Simulation summary

We ran r²SCAN on D019 Fe₃Ge and found that its unit-cell volume is 98.16 Å³ and its number of atoms in the cell is 8.

When AlCu₇ (R3̄m, No. 166) is calculated with PET-MAD-S 1.6 (machine-learned potential), the unit-cell volume (hexagonal axes, 24 atoms) is 286.8 Å³.

We ran LDA on α-Ti (P63/mmc) and found that its unit-cell volume (2 atoms) is 32.20 Å³.

When ScIn₄BAs₅N (P3m1, No. 156) is calculated with PET-OMat-S (machine-learned potential), the unit-cell volume is 300.5 Å³ and the number of formula units Z is 1.